DFT results

Q: What does SG4 give for cubic KOsO₃?
A: The volume of the conventional unit cell (5 atoms) is 58.75 Å³.

Task: estimate the PBEsol result for Ba₂CaGaO (P4/mmm).
Answer: volume of the conventional unit cell (5 atoms) 138.8 Å³

Task: estimate the r2SCANh result for BaMgF₄ (Cmc2₁).
Answer: volume of the conventional unit cell (Z = 4) 345.6 Å³

Q: What does r2SCAN give for In₃Au₂Sb₃P₂ (C2/m)?
A: The volume of the conventional unit cell is 465.1 Å³ and the number of atoms in the cell is 20.

Q: What does PET-OMat-S (machine-learned potential) give for Mg₂GaSi (C2)?
A: The volume of the conventional unit cell (8 atoms) is 156.1 Å³.

Task: estimate the r2SCAN result for YNbO4 (P2/c).
Answer: volume of the conventional unit cell 146.6 Å³ and number of atoms in the cell 12

Task: estimate the MACE-MPA-0 (machine-learned potential) result for half-Heusler LuPtBi.
Answer: volume of the conventional unit cell (12 atoms) 292.9 Å³

Task: estimate the LDA result for Sn₄PbGeTe₆ (C2/m).
Answer: volume of the conventional unit cell (24 atoms) 717.0 Å³ and volume per atom 29.88 Å³

Q: What does r2SCAN give for Y₂Au₂MgSn (P3m1)?
A: The volume of the conventional unit cell (6 atoms) is 141.9 Å³.

Q: What does r2SCAN give for CdHgZn₄S₆ (P3m1)?
A: The volume of the conventional unit cell (Z = 1) is 257.9 Å³ and the volume per atom is 21.50 Å³.

Q: What does MACE-MPA-0 (machine-learned potential) give for In₂RuFeO₆ (R3)?
A: The volume of the conventional unit cell (hexagonal axes, 30 atoms) is 361.7 Å³ and the volume per atom is 12.06 Å³.

Q: What does r2SCAN+rVV10 give for TaC2O6 (P1)?
A: The volume of the conventional unit cell is 919.4 Å³ and the number of formula units Z is 8.

Task: estimate the r2SCAN+rVV10 result for hexagonal GeSb4Te7 (P-3m1).
Answer: volume of the conventional unit cell 380.0 Å³ and number of formula units Z 1

Q: What does r2SCAN+SOC give for ZrNbAs (I4/mmm)?
A: The volume of the conventional unit cell (Z = 4) is 221.4 Å³.

Q: What does PET-OMat-S (machine-learned potential) give for Ba₂ScTaO₆ (P4/mmm)?
A: The volume of the conventional unit cell is 144.2 Å³, the number of formula units Z is 1 and the volume per atom is 14.42 Å³.

Task: estimate the CHGNet 0.3.0 (machine-learned potential) result for ordered Hf₀.₅Ti₀.₅O₂ (P-4m2).
Answer: volume of the conventional unit cell 65.05 Å³, number of atoms in the cell 6 and volume per atom 10.84 Å³

Task: estimate the PBE0 result for BPO₄ (Cc).
Answer: volume of the conventional unit cell (24 atoms) 262.3 Å³

Q: What does r2SCAN+rVV10 give for In₃Ga₂As₂Sb₃ (I-4m2)?
A: The volume of the conventional unit cell is 590.3 Å³, the number of formula units Z is 2 and the volume per atom is 29.51 Å³.

Q: What does r2SCAN give for ordered Sc₀.₄Ga₀.₂Al₀.₄N (R3m)?
A: The volume of the conventional unit cell (hexagonal axes, 30 atoms) is 291.9 Å³.

Task: estimate the PBEsol result for PtIr₂Al₆ (Pmmm).
Answer: volume of the conventional unit cell (9 atoms) 153.4 Å³ and volume per atom 17.05 Å³

Q: What does TM give for Ni₃In₂ (P-3m1)?
A: The volume of the conventional unit cell (5 atoms) is 76.13 Å³.

Q: What does r2SCAN+rVV10 give for MnSbSe2I (C2/m)?
A: The volume of the conventional unit cell (Z = 4) is 539.2 Å³.

Task: estimate the LDA result for LiHgBr₃ (C2/m).
Answer: volume of the conventional unit cell 537.5 Å³ and number of formula units Z 4

Q: What does r2SCAN give for Sc2TcAl (Fm-3m)?
A: The volume of the conventional unit cell is 287.7 Å³ and the number of formula units Z is 4.